Computed values

Fm-3m BaTe(100) on I41/a AgTcO4(101)
functional: r²SCAN+rVV10
separation work: 0.893 J m⁻²
shortest film–substrate distance: 2.62 Å
potential step due to the interface dipole: -0.634 eV

CrCl₃(0001)/LiNbO₂(0001) junction
functional: r²SCAN+rVV10
separation work: 0.807 J m⁻²
shortest film–substrate distance: 2.38 Å
potential step due to the interface dipole: 3.54 eV

TaNi₂Te₃ bilayer
functional: r²SCAN+rVV10
remark: this method failed a lab check: work of separation
interfacial work of separation: 0.351 J m⁻²

Ba₂BiSbO₆(101̄4)/CdZnTe₂(112) [zincblende (110)] junction
functional: r²SCAN+rVV10
separation work: 0.53 J m⁻²
shortest film–substrate distance: 1.96 Å
potential step due to the interface dipole: -1.10 eV

tetragonal MoO₂(001)/PbS(100) junction, lattice match 2
functional: r²SCAN+rVV10
remark: this method failed a lab check: work of separation
separation work: 1.02 J m⁻²

Ti₃SiC₂(0001)/NiSi₂(110) junction
functional: r²SCAN+rVV10
separation work: 4.33 J m⁻²
shortest film–substrate distance: 2.44 Å
work function difference (Ti₃SiC₂ minus NiSi₂): 0.116 eV

Pnma PtSi(100) on I41/amd TbAsO4(100)
functional: r²SCAN+rVV10
remark: this method failed a lab check: work of separation
separation work: 0.93 J m⁻²

rhombohedral MoS₂(0001)/CuAlS₂(101) junction
functional: r²SCAN+rVV10
separation work: 0.27 J m⁻²
shortest film–substrate distance: 2.27 Å
potential step due to the interface dipole: -0.31 eV

Na₂HgO₂(001)/MgTa₂O₆(100) junction
functional: r²SCAN+rVV10
separation work: 0.31 J m⁻²
shortest film–substrate distance: 2.53 Å
potential step due to the interface dipole: -1.25 eV

R-3m SrCN2(01-12) on Fd-3m ZnAl2S4(110)
functional: r²SCAN+rVV10
separation work: 0.60 J m⁻²
shortest film–substrate distance: 1.90 Å
potential step due to the interface dipole: -1.56 eV

In(110)/CoSn(101̄0) junction, lattice match 2
functional: r²SCAN+rVV10
separation work: 2.03 J m⁻²
shortest film–substrate distance: 2.57 Å
work function difference (In minus CoSn): -0.271 eV

ThNi₂(0001)/TiN(100) junction
functional: r²SCAN+rVV10
separation work: 2.50 J m⁻²
shortest film–substrate distance: 1.86 Å
work function difference (ThNi₂ minus TiN): 0.94 eV

Lu₂Sn₂O₇(110)/InGaP₂(100) [zincblende (110)] junction
functional: r²SCAN+rVV10
separation work: 0.93 J m⁻²
shortest film–substrate distance: 1.64 Å
potential step due to the interface dipole: -0.80 eV

KBr(100)/NaBr(100) junction
functional: r²SCAN+rVV10
separation work: 0.176 J m⁻²
shortest film–substrate distance: 3.02 Å
potential step due to the interface dipole: -0.414 eV

Fm-3m NaF(100) on Pmc21 AlInN2(010) [wurtzite (10-10)]
functional: r²SCAN+rVV10
separation work: 0.654 J m⁻²
shortest film–substrate distance: 2.27 Å
potential step due to the interface dipole: -1.75 eV

ThNi₂(101̄0)/Zr₃AlN(001) junction
functional: r²SCAN+rVV10
separation work: 4.46 J m⁻²
shortest film–substrate distance: 2.34 Å
work function difference (ThNi₂ minus Zr₃AlN): 0.86 eV

Fm-3m LiF(100) on I4/mcm SrS2(001), fit 3
functional: r²SCAN+rVV10
separation work: 0.166 J m⁻²
shortest film–substrate distance: 2.73 Å
potential step due to the interface dipole: -0.384 eV

Nb₃Ge(110)/hexagonal NbN(101̄0) junction
functional: r²SCAN+rVV10
separation work: 3.61 J m⁻²
shortest film–substrate distance: 1.99 Å
work function difference (Nb₃Ge minus NbN): -1.93 eV

Pnma SrCaSi(001) on Pnma YCuS2(101)
functional: r²SCAN+rVV10
separation work: 1.17 J m⁻²
shortest film–substrate distance: 2.27 Å
potential step due to the interface dipole: -1.46 eV

ThN(100)/Ag(100) junction
functional: r²SCAN+rVV10
separation work: 1.80 J m⁻²
shortest film–substrate distance: 3.06 Å
work function difference (ThN minus Ag): -2.09 eV